When monoclinic BaZn2(AsO4)2 (C2/c, #15) is calculated with r2SCAN, the magnetic moment is 0.00 μB per formula unit. We ran rev-vdW-DF2 on Cr2Se2ClI (Pmm2) and found that its magnetic moment is 6.0 μB per formula unit. We ran r2SCAN+rVV10 on orthorhombic Ti3Cu3Sb4 (Fdd2, #43) and found that its magnetic moment is 3.12 μB per formula unit. When orthorhombic NbMnAuSnSi (Cmc2_1, #36) is calculated with r2SCAN (remark: the magnetic order is undecided), the magnetic moment is 3.82 μB per formula unit. When rhombohedral NdOF (R-3m, #166) is calculated with HISS (remark: other calculations of this phase find no net moment), the magnetic moment is 3.0 μB per formula unit. When Cs2HgMnCl6 (I4/mmm) is calculated with HSE06, the magnetic moment is 0.00 μB per formula unit. We ran r2SCAN on tetragonal Co2Ni2P (P4/nmm, #129) (remark: the magnetic order is undecided) and found that its magnetic moment is 3.03 μB per formula unit. We ran LDA on monoclinic MoSn2S6 (C2/m, #12) and found that its magnetic moment is 0.00 μB per formula unit. We ran r2SCAN on tetragonal Cs2NpO4 (I4/mmm, #139) and found that its magnetic moment is 0.00 μB per formula unit. When tetragonal PtCo2CuRu4 (P4mm, #99) is calculated with PBEsol (remark: another spin order may be lower), the magnetic moment is 2.13 μB per formula unit. When L12 PtNi3 (Pm-3m) is calculated with r2SCAN+rVV10, the magnetic moment is 2.84 μB per formula unit. When tetragonal GdSF (P4/nmm, #129) is calculated with B3LYP (remark: other calculations of this phase find no net moment), the magnetic moment is 7.00 μB per formula unit. We ran r2SCAN+rVV10 on tetragonal HgZn11Ga2Al2S16Cl4 (P-4, #81) and found that its magnetic moment is 0.00 μB per formula unit. When monoclinic MnCoOS (Cm, #8) is calculated with PBE, the magnetic moment is 0.00 μB per formula unit. When Gd2Bi2S3O3 (Cm) is calculated with PBEsol (remark: another spin order may be lower), the magnetic moment is 14.0 μB per formula unit. When orthorhombic Mn2IrAl2B2 (Cmmm, #65) is calculated with PBEsol (remark: another spin order may be lower), the magnetic moment is 0.99 μB per formula unit. We ran PBEsol on cubic TaRu3C (Pm-3m, #221) and found that its magnetic moment is 0.00 μB per formula unit. We ran r2SCAN on Tl2AgCuI4 (I-42m) and found that its magnetic moment is 0.00 μB per formula unit. We ran r2SCAN on hexagonal CaMg2 (P6_3/mmc, #194) and found that its magnetic moment is 0.00 μB per formula unit. When triclinic Ti4O7 (P1, #1) is calculated with r2SCAN+U, the magnetic moment is 0.00 μB per formula unit. We ran PBEsol on rhombohedral Ga2CrAlO6 (R3, #146) (remark: other calculations of this phase find no net moment) and found that its magnetic moment is 3.0 μB per formula unit. We ran LDA on Cu2VN2Br (P-6m2) and found that its magnetic moment is 0.13 μB per formula unit. We ran PBEsol+U on BaMnSO (P21/m) and found that its magnetic moment is 0.00 μB per formula unit. We ran PBEsol on Sr3HfMn2O9 (P4mm) and found that its magnetic moment is 0.01 μB per formula unit. When monoclinic Ca4Au5Ge3 (Cm, #8) is calculated with r2SCAN, the magnetic moment is 0.00 μB per formula unit. We ran r2SCAN on rhombohedral Ni3InSnS2 (R-3m, #166) and found that its magnetic moment is 0.00 μB per formula unit. We ran LDA on orthorhombic MnFePtPd5 (Pmmm, #47) (remark: another spin order may be lower) and found that its magnetic moment is 8.46 μB per formula unit. We ran r2SCAN on monoclinic Li3Pd2H4 (C2/m, #12) and found that its magnetic moment is 0.00 μB per formula unit. When triclinic CoZnO2 (P1, #1) is calculated with r2SCAN+rVV10, the magnetic moment is 0.00 μB per formula unit. When Ti2CoSi (F-43m) is calculated with HSEsol (remark: doubtful; another spin order may be lower), the magnetic moment is 3.0 μB per formula unit. When monoclinic FeBrCl2 (C2/m, #12) is calculated with r2SCAN+rVV10, the magnetic moment is 0.00 μB per formula unit. When Ba2ZnOsO6 (Fm-3m) is calculated with PBE, the magnetic moment is 2.0 μB per formula unit.